AlNH2 [Cm] by PBEsol+D3 → unit-cell volume (8 atoms) 74.48 Å³, volume per atom 9.309 Å³